Computed values

Compound & Symmetry & Functional & Energy gain on self-trapping of an excess electron [eV] & Energy of the self-trapped electron level below the conduction band edge [eV] & Depth of the self-trapped electron level on Ta [eV] \\
\hline
wolframite-type ScTaO4 & P2/c & r²SCAN & 0.41 & 1.19 & 1.19 \\